[r²SCANh] Sc2LiO3 (Cmcm): density = 3.95 g/cc, formation energy with respect to competing phases = 51 meV/atom